Calculated properties

Zr3Si2 on β-Ga2O3(001) was studied in r²SCAN with HSE06 band edges (remark: this method failed its lab check), where its electron barrier equals -0.10 eV and its hole barrier equals 4.28 eV.
Within r²SCAN+rVV10 with HSE06 band edges, I4/mmm TiGa3(112) on Fd-3m Gd2Ti2O7(100) (remark: this method failed a lab check: a barrier's change between two metals on one substrate; 4f levels left out) is found to have an electron barrier of 1.39 eV and a hole barrier of 3.10 eV.
a Cu (110)/PtO2 (100) Schottky contact, fit 2 was studied in r²SCAN+rVV10 with HSE06 band edges (remark: this method failed a lab check: a barrier's change between two metals on one substrate), where its electron barrier equals 0.966 eV and its hole barrier equals 1.15 eV.
a HgIn (01-12)/rhombohedral Ga2O3 (01-12) Schottky contact was studied in r²SCAN+rVV10 with HSE06 band edges (remark: this method failed a lab check: a barrier's change between two metals on one substrate), where its electron barrier equals 0.66 eV and its hole barrier equals 3.98 eV.